Simulation summary

Calculations on AgZnGaTe3 (C2221) (temperature: 300, grain: 20) with Boltzmann equation in r2SCAN+rVV10 yield an orientation-averaged phonon thermal conductivity at 300 K from r²SCAN Boltzmann transport calculations of 2.62 W/(m K), a minimum principal component of κph(300 K) from the BTE at the r²SCAN level of 2.16 W/(m K), a ratio of κL in the most conductive direction to that in the least conductive at 300 K (Boltzmann transport, r²SCAN) of 1.33, a mean relative phonon linewidth at 300 K (BTE, r2SCAN) of 2.19 %, a relative coherence contribution to the lattice thermal conductivity at 300 K (BTE, r2SCAN) of 4.63 % and a direction-averaged lattice thermal conductivity κL for 20 nm grains at 300 K from dispersion-corrected r2SCAN of 0.936 W/(m K). Calculations on hexagonal LiVSe2 (lithium vanadium selenide) (P63/mmc, no. 194) (temperature: 300) with Boltzmann equation in r2SCAN (remark: without scattering by spins) yield an orientation-averaged phonon thermal conductivity at 300 K from r²SCAN Boltzmann transport calculations of 6.71 W/(m K), a κ_lat along the lowest-conductivity axis (T = 300 K, r²SCAN) of 2.04 W/(m K) and a ratio of the largest to the smallest principal lattice thermal conductivity at 300 K calculated with r2SCAN of 4.4. Calculations on Cu2CdSnTe2S2 (C2) (temperature: 300) with Boltzmann equation in r2SCAN yield an orientation-averaged phonon thermal conductivity at 300 K from r²SCAN Boltzmann transport calculations of 3.98 W/(m K), a minimum principal component of κph(300 K) from the BTE at the r²SCAN level of 3.55 W/(m K), a ratio of κL in the most conductive direction to that in the least conductive at 300 K (Boltzmann transport, r²SCAN) of 1.19, a mean relative phonon linewidth at 300 K (r2SCAN) of 2.2 % and a relative coherence contribution to the lattice thermal conductivity at 300 K (BTE, r2SCAN) of 1.68 %. With Boltzmann equation in r2SCAN, we obtain for monoclinic CaLa2CeN4 (calcium lanthanum cerium nitride) (C2/m, no. 12) (temperature: 300) an orientation-averaged phonon thermal conductivity at 300 K from r²SCAN Boltzmann transport calculations of 2.36 W/(m K), a minimum principal component of κph(300 K) from the BTE at the r²SCAN level of 1.99 W/(m K), a ratio of κL in the most conductive direction to that in the least conductive at 300 K (Boltzmann transport, r²SCAN) of 1.47, a mean relative phonon linewidth at 300 K (BTE, r2SCAN) of 6.51 % and a relative coherence contribution to the lattice thermal conductivity at 300 K (BTE, r2SCAN) of 20.72 %. With Boltzmann equation in r2SCAN+rVV10, we obtain for monoclinic CsKIn2Sb8 (cesium potassium indium antimonide) (P2, no. 3) (temperature: 300) an orientation-averaged phonon thermal conductivity at 300 K from r²SCAN Boltzmann transport calculations of 0.50 W/(m K), a minimum principal component of κph(300 K) from the BTE at the r²SCAN level of 0.22 W/(m K), a ratio of κL in the most conductive direction to that in the least conductive at 300 K (Boltzmann transport, r²SCAN) of 3.60, a mean relative phonon linewidth at 300 K (BTE, r2SCAN) of 5.00 % and a relative coherence contribution to the lattice thermal conductivity at 300 K (BTE, r2SCAN) of 15.00 %. Calculations on cubic RbSrAsO3 (P213, no. 198) (temperature: 300) with Boltzmann equation in r2SCAN yield an orientation-averaged phonon thermal conductivity at 300 K from r²SCAN Boltzmann transport calculations of 0.78 W/(m K), a minimum principal component of κph(300 K) from the BTE at the r²SCAN level of 0.78 W/(m K), a ratio of κL in the most conductive direction to that in the least conductive at 300 K (Boltzmann transport, r²SCAN) of 1.00, a mean relative phonon linewidth at 300 K (BTE, r2SCAN) of 5.83 % and a relative coherence contribution to the lattice thermal conductivity at 300 K (BTE, r2SCAN) of 28.73 %. With Boltzmann equation in r2SCAN, we obtain for monoclinic Li5Mn4Ga5CrTe15 (Cm, no. 8) (temperature: 300) (remark: without scattering by spins) an orientation-averaged phonon thermal conductivity at 300 K from r²SCAN Boltzmann transport calculations of 0.96 W/(m K), a minimum principal component of κph(300 K) from the BTE at the r²SCAN level of 0.67 W/(m K) and a ratio of κL in the most conductive direction to that in the least conductive at 300 K (Boltzmann transport, r²SCAN) of 1.68. Calculations on rhombohedral Cu3Au3Ta2Te8 (copper gold tantalum telluride) (R3m, no. 160) (temperature: 300) with Boltzmann equation in r2SCAN+rVV10 yield an orientation-averaged phonon thermal conductivity at 300 K from r²SCAN Boltzmann transport calculations of 1.98 W/(m K), a minimum principal component of κph(300 K) from the BTE at the r²SCAN level of 1.95 W/(m K), a ratio of κL in the most conductive direction to that in the least conductive at 300 K (Boltzmann transport, r²SCAN) of 1.03, a mean relative phonon linewidth at 300 K (BTE, r2SCAN) of 2.24 % and a relative coherence contribution to the lattice thermal conductivity at 300 K (BTE, r2SCAN) of 2.74 %. With Boltzmann equation in r2SCAN, we obtain for chalcopyrite cadmium tin phosphide (I-42d, no. 122) an orientation-averaged phonon thermal conductivity at 300 K from r²SCAN Boltzmann transport calculations of 17.23 W/(m K), a minimum principal component of κph(300 K) from the BTE at the r²SCAN level of 16.98 W/(m K), a ratio of κL in the most conductive direction to that in the least conductive at 300 K (Boltzmann transport, r²SCAN) of 1.04, a mean relative phonon linewidth at 300 K (BTE, r2SCAN) of 0.48 % and a relative coherence contribution to the lattice thermal conductivity at 300 K (BTE, r2SCAN) of 0.60 %. When it is measured, the thermal conductivity is 14 W/(m K) (chalcopyrite, 300 K). Calculations on HfSnO4 (P2/c) (temperature: 300) with Boltzmann equation in r2SCAN yield an orientation-averaged phonon thermal conductivity at 300 K from r²SCAN Boltzmann transport calculations of 15.88 W/(m K), a κ_lat along the lowest-conductivity axis (T = 300 K, r²SCAN) of 12.52 W/(m K), a ratio of the largest to the smallest principal lattice thermal conductivity at 300 K calculated with r2SCAN of 1.49, a mean relative phonon linewidth at 300 K (r2SCAN) of 1.1 % and a relative coherence contribution to the lattice thermal conductivity at 300 K (BTE, r2SCAN) of 1.95 %.